1. monoclinic GePd3PtSi2SnZr4 (Cm): PET-MAD-S 1.6 (machine-learned potential) cell volume 940.6 Å³, number of atoms in the cell 48
2. tetragonal AlLa2Ni4Si3 (P-4m2): DFT (r2SCAN) cell volume 163.4 Å³, number of formula units Z 1, volume per atom 16.34 Å³
3. tetragonal LiPt8 (I4/mmm): DFT (r2SCAN) cell volume (Z = 2) 266.8 Å³
4. monoclinic Co5Ti (Cm): PET-OMat-S (machine-learned potential) cell volume 138.2 Å³, number of formula units Z 2
5. zincblende zinc(II) selenide: AM05+U cell volume 174.0 Å³, number of formula units Z 4
6. monoclinic CdPbSe2 (C2/m): DFT (r2SCAN) cell volume 418.5 Å³, number of formula units Z 4
7. tetragonal MnPd15Sn4 (P4/mmm): DFT (r2SCAN) cell volume (20 atoms) 316.0 Å³
8. orthorhombic B3Cr2W (Amm2): DFT-PBE cell volume (Z = 4) 218.8 Å³
9. orthorhombic lithium chromate(V) (Pmn21): hybrid DFT (HSE06) cell volume 166.7 Å³, number of formula units Z 2, volume per atom 10.42 Å³
10. tetragonal GeO8SiSn2 (I-4): DFT (LDA) cell volume 235.5 Å³, number of formula units Z 2, volume per atom 9.813 Å³
11. hexagonal Al4CoU (P-62m): DFT (r2SCAN) cell volume (18 atoms) 296.3 Å³
12. monoclinic CuIrS2 (P21/m): r2SCANh (remark: doubtful) cell volume 146.7 Å³, number of formula units Z 2
13. orthorhombic AgInSr (Imm2): DFT (r2SCAN) cell volume (Z = 4) 330.6 Å³
14. monoclinic Cl8MnPb2Tl (P2/m): r2SCAN+U+rVV10 cell volume 342.1 Å³, number of formula units Z 1, volume per atom 28.51 Å³
15. K4V2O7 (C2/m): DFT (r2SCAN) cell volume (Z = 2) 451.4 Å³, volume per atom 17.36 Å³
16. orthorhombic Be2N3Sb (Cmc21): DFT-PBEsol cell volume (Z = 4) 231.3 Å³, volume per atom 9.639 Å³
17. rhombohedral SSc2Te (R3m): PET-OMAD-S (machine-learned potential) cell volume (hexagonal axes) 245.1 Å³, number of formula units Z 3
18. tetragonal lead zirconium oxide (P4mm): SevenNet-l3i5 (machine-learned potential) cell volume 76.02 Å³, number of formula units Z 1
19. Sr2CrTiO6 (Cmmm): r2SCAN+U cell volume 462.8 Å³, number of formula units Z 4
20. trigonal CNSb2Ti4 (P-3m1): r2SCAN+SOC cell volume 117.7 Å³, number of formula units Z 1, volume per atom 14.71 Å³
21. hexagonal AlC4Cr6Si (P-6m2): DFT-PBE (remark: doubtful) cell volume 122.8 Å³, number of atoms in the cell 12
22. tetragonal Au2MgSnSr (I-4m2): DFT-PBEsol cell volume 236.7 Å³, number of formula units Z 2
23. orthorhombic Cr3P3Ta2Ti (Amm2): optB88-vdW cell volume 237.7 Å³, number of formula units Z 2
24. tetragonal AlCuInLiTe4 (I-4): DFT (r2SCAN) cell volume 480.6 Å³, number of formula units Z 2